Calculated properties

Q: What does r²SCAN give for Pu2RuAg in P4/mmm?
A: The energy above hull is 12 meV/atom, the cohesive energy is 4.12 eV/atom, the states at Fermi level is 1.06 per eV per atom, the unenhanced Sommerfeld coefficient is 9.96 mJ/(mol K²), the density is 13 g/cm³ and the formation energy with spin-orbit coupling is -0.207 eV/atom.

Q: What does r2SCAN+U+rVV10 give for Sr3Pb3Cu3O8Cl in Pm?
A: The energy above hull is 22 meV/atom, the states at Fermi level is 0.06 per eV per atom, the unenhanced Sommerfeld coefficient is 2.3 mJ/(mol K²), the density is 7.15 g/cm³ and the formation energy with spin-orbit coupling is -1.737 eV/atom.

Task: estimate the r²SCAN result for CaAg11Al in C2/m.
Answer: energy above hull 15 meV/atom, cohesive energy 2.95 eV/atom, states at Fermi level 0.29 per eV per atom, unenhanced Sommerfeld coefficient 9.0 mJ/(mol K²) and density 8.58 g/cm³

Task: estimate the r²SCAN result for BaCu5P3 in Cmcm.
Answer: energy above hull 17 meV/atom, cohesive energy 3.94 eV/atom, states at Fermi level 0.36 per eV per atom, unenhanced Sommerfeld coefficient 7.65 mJ/(mol K²) and density 6.47 g/cm³